Simulation summary

Crystal & Symmetry & Theory & Remark & Result \\
\hline
intermetallic NbTi$_{6}$Mo & P4/mmm & PBEsol & - & cell volume (8 atoms) 130.0 Å³; volume per atom 16.25 Å³ \\
ζ′-Ag$_{2}$Ga & - & r2SCAN & - & cell volume (9 atoms) 150.9 Å³; volume per atom 16.76 Å³ \\
La3Pt2CuIn3 & P-62m & SevenNet-l3i5 (machine-learned potential) & - & cell volume (Z = 1) 217.6 Å³ \\
Ga2 Na2 Se1 Te3 & Fmm2 & PBEsol & doubtful & cell volume (32 atoms) 847.6 Å³ \\
Cd2 Hg1 S1 Se2 & P3m1 & r2SCAN & - & cell volume 134.1 Å³; number of atoms in the cell 6 \\
AuCoNi2Sn4 & P2/m & PET-OMat-S (machine-learned potential) & - & cell volume 150.1 Å³; number of atoms in the cell 8 \\
Y3Ru4Sb & R-3m & PBEsol & - & cell volume (hexagonal axes) 432.6 Å³; number of formula units Z 3 \\
Cd1 Mg2 Sb6 Sr3 Zn3 & P31m & r2SCAN & - & cell volume 432.9 Å³; number of formula units Z 1 \\